Simulation summary

Crystal & Space group & Theory & Result \\
\hline
WRbOBr₄ & #12 & r2SCAN+rVV10 & cell volume V (14 atoms) 381.9 Å³ \\
TaAgCs₂Te₄ & #70 & r2SCAN+rVV10 & cell volume V (Z = 8) 2577 Å³; volume per atom 40.26 Å³ \\
VLi₂NaO₄ & #121 & MS2 & cell volume V (16 atoms) 180.5 Å³ \\
karrooite (MgTi2O5) & Cmcm & DFT-PBEsol & cell volume V (32 atoms) 360.9 Å³ \\
CoSc₂SiGe & #12 & DFT-r2SCAN & cell volume V 326.7 Å³; number of atoms in the cell 20 \\
In₃P₂As & #25 & GFN1-xTB (tight binding) & cell volume V (Z = 2) 324.4 Å³ \\
SiSn & #186 & DFT-HSE06 & cell volume V 433.6 Å³; number of formula units Z 8 \\
AlB2-type ScB2 & P6/mmm & DFT-HSE06 & cell volume V 29.91 Å³; number of formula units Z 1 \\
SnZn₂GeP₄ & #82 & PET-OMAD-S (machine-learned potential) & cell volume V 335.6 Å³; number of formula units Z 2 \\
Zn₂SSe & #115 & DFT-PBE & cell volume V 87.23 Å³; number of formula units Z 1 \\
LaPtSn2Si & I4mm & DFT-r2SCAN & cell volume V 229.7 Å³; number of formula units Z 2; volume per atom 22.97 Å³ \\
C₆H₁₂N₂S₄ & #2 & HSE06+D3(BJ) & cell volume V 253.6 Å³; number of formula units Z 1 \\